1. orthorhombic CuGaSeTe (I212121, no. 24): DFT (LDA) (remark: without LO-TO splitting) highest zone-center phonon frequency 229 cm-1